Calculated properties

Q: What does r2SCAN+SOC give for holes in YSbS3 (P21/m) (remark: The undoped crystal's own electrons and holes change the coefficient by 10 μV/K or more up to 10¹⁸ per cm³ at 900 K, and the second set's often at heavier doping and lower temperature too. Those values hang on the gap, and on giving electrons and holes the same relaxation time. r2SCAN usually makes a gap too narrow. HSE06 gives these bands a gap of 1.36 eV)?
A: The maximum power factor divided by relaxation time at 300 K with a Seebeck coefficient magnitude of at least 100 μV/K is 7.4 ×10¹⁰ W/(m K² s).

Task: estimate the HSE06+SOC result for holes in AlAsS3 (C2/m).
Answer: maximum power factor per unit relaxation time (PF/τ) at 300 K 18 ×10¹⁰ W/(m K² s), maximum power factor per unit relaxation time (PF/τ) at 600 K 28 ×10¹⁰ W/(m K² s) and maximum power factor per unit relaxation time (PF/τ) at 900 K 36 ×10¹⁰ W/(m K² s)

Task: estimate the HSE06+SOC result for conduction-band electrons in CuInGeSe4 (I-4).
Answer: maximum power factor divided by relaxation time at 300 K with a Seebeck coefficient magnitude of at least 100 μV/K 1.7 ×10¹⁰ W/(m K² s), maximum power factor divided by relaxation time at 600 K with a Seebeck coefficient magnitude of at least 100 μV/K 5.5 ×10¹⁰ W/(m K² s) and maximum power factor divided by relaxation time at 900 K with a Seebeck coefficient magnitude of at least 100 μV/K 28 ×10¹⁰ W/(m K² s)

Q: What does HSE06+SOC give for holes in Ba2MgAs2 (Cmc21)?
A: The maximum power factor per unit relaxation time (PF/τ) at 300 K is 5.2 ×10¹⁰ W/(m K² s), the maximum power factor per unit relaxation time (PF/τ) at 600 K is 14 ×10¹⁰ W/(m K² s) and the maximum power factor per unit relaxation time (PF/τ) at 900 K is 22 ×10¹⁰ W/(m K² s).

Task: estimate the HSE06+SOC result for holes in Ba5Sn3 (I4/mcm).
Answer: maximum power factor per unit relaxation time (PF/τ) at 300 K 5.4 ×10¹⁰ W/(m K² s), maximum power factor per unit relaxation time (PF/τ) at 600 K 9.8 ×10¹⁰ W/(m K² s) and maximum power factor per unit relaxation time (PF/τ) at 900 K 7.5 ×10¹⁰ W/(m K² s)

Task: estimate the r2SCAN+SOC result for holes in SrMgF4 (Cmcm) (remark: The holes are so heavy that they may hop rather than move in bands, which the calculation assumes).
Answer: maximum power factor per unit relaxation time (PF/τ) at 300 K 14 ×10¹⁰ W/(m K² s), maximum power factor per unit relaxation time (PF/τ) at 600 K 20 ×10¹⁰ W/(m K² s) and maximum power factor per unit relaxation time (PF/τ) at 900 K 22 ×10¹⁰ W/(m K² s)

Q: What does HSE06+SOC give for holes in Ti7Sn3O20 (Cmmm)?
A: The maximum power factor per unit relaxation time (PF/τ) at 600 K is 13 ×10¹⁰ W/(m K² s) and the maximum power factor per unit relaxation time (PF/τ) at 900 K is 22 ×10¹⁰ W/(m K² s).

Task: estimate the HSE06+SOC result for holes in CdIn2Se4 (I-42m).
Answer: maximum power factor divided by relaxation time at 300 K with a Seebeck coefficient magnitude of at least 100 μV/K 7.7 ×10¹⁰ W/(m K² s) and maximum power factor divided by relaxation time at 600 K with a Seebeck coefficient magnitude of at least 100 μV/K 26 ×10¹⁰ W/(m K² s)

Task: estimate the r2SCAN+SOC result for conduction-band electrons in wurtzite-derived Zn3MoN4.
Answer: maximum power factor per unit relaxation time (PF/τ) at 300 K 20 ×10¹⁰ W/(m K² s), maximum power factor per unit relaxation time (PF/τ) at 600 K 34 ×10¹⁰ W/(m K² s) and maximum power factor per unit relaxation time (PF/τ) at 900 K 38 ×10¹⁰ W/(m K² s)

Task: estimate the HSE06+SOC result for holes in eulytine-type Bi4Ge3O12.
Answer: maximum power factor per unit relaxation time (PF/τ) at 300 K 7.9 ×10¹⁰ W/(m K² s), maximum power factor per unit relaxation time (PF/τ) at 600 K 10 ×10¹⁰ W/(m K² s) and maximum power factor per unit relaxation time (PF/τ) at 900 K 10 ×10¹⁰ W/(m K² s)

Q: What does r2SCAN+SOC give for holes in LiBO2 (I-42d)?
A: The maximum power factor per unit relaxation time (PF/τ) at 300 K is 25 ×10¹⁰ W/(m K² s), the maximum power factor per unit relaxation time (PF/τ) at 600 K is 57 ×10¹⁰ W/(m K² s) and the maximum power factor per unit relaxation time (PF/τ) at 900 K is 68 ×10¹⁰ W/(m K² s).

Task: estimate the r2SCAN+SOC result for conduction-band electrons in CuZn2GaTe4 (I-42m) (remark: The undoped crystal's own electrons and holes change the coefficient by 10 μV/K or more up to 10¹⁸ per cm³ at 900 K, and the second set's often at heavier doping and lower temperature too. Those values hang on the gap, and on giving electrons and holes the same relaxation time. r2SCAN usually makes a gap too narrow. HSE06 gives these bands a gap of 1.54 eV).
Answer: maximum power factor divided by relaxation time at 300 K with a Seebeck coefficient magnitude of at least 100 μV/K 5.6 ×10¹⁰ W/(m K² s) and maximum power factor divided by relaxation time at 600 K with a Seebeck coefficient magnitude of at least 100 μV/K 20 ×10¹⁰ W/(m K² s)